First-principles data

We ran r²SCAN+rVV10 on triclinic CuTa$_2$F$_{12}$ (space group #2) and found that its shear modulus is 15.9 GPa, its Young's modulus E is 39.4 GPa, its ν is 0.24, its density is 5.54 g/cm³, its incompressibility K is 24.2 GPa and its universal anisotropy is 0.94.

When orthorhombic KBa$_3$AgHgBi$_2$ (space group #25) is calculated with r²SCAN+rVV10, the shear modulus is 17 GPa and the Young's modulus E is 41 GPa.

We ran r2SCAN on monoclinic Ba$_2$AlGe$_2$ (space group #12) and found that its shear modulus is 24.1 GPa, its Young's modulus E is 59.9 GPa, its ν is 0.24, its density is 4.78 g/cm³, its incompressibility K is 38.6 GPa and its universal anisotropy is 0.33.

When tetragonal BaNi$_4$As$_3$ (space group #123) is calculated with r2SCAN, the shear modulus is 34.7 GPa, the Young's modulus E is 92.5 GPa, the ν is 0.33, the density is 7.10 g/cm³, the incompressibility K is 92.9 GPa and the universal anisotropy is 0.51.

When Ba4SrAu4 (space group C2/m) is calculated with r2SCAN, the shear modulus is 10.3 GPa, the Young's modulus E is 26.9 GPa, the ν is 0.31, the density is 6.58 g/cm³, the incompressibility K is 23.2 GPa and the universal anisotropy is 0.84.

We ran r2SCAN on Ga (space group Cmce) and found that its shear modulus is 41.9 GPa, its Young's modulus E is 103 GPa, its ν is 0.23, its density is 6.03 g/cm³, its incompressibility K is 63.7 GPa and its universal anisotropy is 0.30. Experimentally, it has a shear modulus of 37.5 GPa (pseudotetragonal, 273 K), a Young's modulus of 92.6 GPa (pseudotetragonal, 273 K), a Poisson's ratio of 0.235, a density of 5.9 g/cm³ (298 K, rounded value) and a bulk modulus of 57 GPa (298 K).

We ran r2SCAN on monoclinic Ca$_2$Au$_2$In$_3$ (space group #12) and found that its shear modulus is 24.2 GPa, its Young's modulus E is 64.1 GPa, its ν is 0.32, its density is 8.02 g/cm³, its incompressibility K is 60.0 GPa and its universal anisotropy is 0.32.

When orthorhombic Ti$_3$NiIr$_2$Zn$_2$Al (space group #38) is calculated with r2SCAN, the shear modulus is 69.2 GPa, the Young's modulus E is 184 GPa, the ν is 0.33, the density is 9.50 g/cm³ and the incompressibility K is 175 GPa.

We ran r2SCAN on orthorhombic Sr$_2$Ca$_5$Sn$_3$N$_2$ (space group #65) and found that its shear modulus is 36.4 GPa, its Young's modulus E is 86.6 GPa, its ν is 0.19, its density is 4.11 g/cm³, its incompressibility K is 45.9 GPa and its universal anisotropy is 0.23.

We ran r2SCAN on tetragonal La$_2$Co$_4$Ge$_3$As (space group #99) and found that its shear modulus is 62.6 GPa, its Young's modulus E is 158 GPa, its ν is 0.26, its density is 7.78 g/cm³, its incompressibility K is 108 GPa and its universal anisotropy is 0.28.

When PtBi6Te2 (space group P-3m1) is calculated with r²SCAN+D4, the shear modulus is 17 GPa and the Young's modulus E is 44 GPa.

When orthorhombic TiPd$_3$Al (space group #63) is calculated with r2SCAN, the shear modulus is 38.6 GPa, the Young's modulus E is 108 GPa, the ν is 0.40, the density is 8.82 g/cm³, the incompressibility K is 175 GPa and the universal anisotropy is 9.2.

When K₄EuP₂S₈ (space group Ibam) is calculated with r²SCAN+rVV10, the shear modulus is 15.9 GPa, the Young's modulus E is 39.7 GPa, the ν is 0.24, the density is 2.74 g/cm³, the incompressibility K is 25.6 GPa and the universal anisotropy is 0.36.

When PdSi2P3 (space group Imm2) is calculated with r2SCAN, the shear modulus is 55.2 GPa, the Young's modulus E is 142 GPa, the ν is 0.28, the density is 3.86 g/cm³, the incompressibility K is 109 GPa and the universal anisotropy is 0.65.

We ran r2SCAN on monoclinic SrLuGaSiO$_6$ (space group #14) and found that its shear modulus is 58 GPa and its Young's modulus E is 149 GPa.

We ran r2SCAN on PrBS3 (space group Pna21) and found that its shear modulus is 25.5 GPa, its Young's modulus E is 66.9 GPa, its ν is 0.31, its density is 3.95 g/cm³, its incompressibility K is 58.7 GPa and its universal anisotropy is 1.2.

We ran r²SCAN+rVV10 on Sc2RuCd (space group Fm-3m) and found that its shear modulus is 33 GPa and its Young's modulus E is 91 GPa.

When tetragonal BaCo$_2$P$_4$ (space group #139) is calculated with r2SCAN, the shear modulus is 67.1 GPa, the Young's modulus E is 167 GPa, the ν is 0.25, the density is 5.22 g/cm³, the incompressibility K is 110 GPa and the universal anisotropy is 0.14.

When rhombohedral In$_6$IrO$_{12}$ (space group #148) is calculated with r²SCAN+rVV10, the shear modulus is 64 GPa and the Young's modulus E is 171 GPa.

We ran r2SCAN on Sc2NiZn16 (space group R3m) and found that its shear modulus is 50.8 GPa, its Young's modulus E is 131 GPa, its ν is 0.29, its density is 7.12 g/cm³, its incompressibility K is 102 GPa and its universal anisotropy is 0.09.

When tetragonal Sr$_3$CaMn$_2$FeO$_{10}$ (space group #107) is calculated with r²SCAN+U, the shear modulus is 96.0 GPa, the Young's modulus E is 239 GPa, the ν is 0.24, the density is 5.26 g/cm³, the incompressibility K is 155 GPa and the universal anisotropy is 0.06.

When tetragonal LaAg$_2$GaSn (space group #129) is calculated with r2SCAN, the shear modulus is 28.9 GPa, the Young's modulus E is 77.2 GPa, the ν is 0.34, the density is 7.89 g/cm³, the incompressibility K is 78.5 GPa and the universal anisotropy is 0.23.

We ran r²SCAN+rVV10 on trigonal Y$_3$Bi$_2$As (space group #164) and found that its shear modulus is 41.8 GPa, its Young's modulus E is 104 GPa, its ν is 0.24, its density is 7.32 g/cm³, its incompressibility K is 67.4 GPa and its universal anisotropy is 0.95.

When tetragonal Sr$_3$CaZn$_4$ (space group #123) is calculated with r2SCAN, the shear modulus is 19.4 GPa, the Young's modulus E is 47.7 GPa, the ν is 0.23, the density is 4.18 g/cm³, the incompressibility K is 29.6 GPa and the universal anisotropy is 0.20.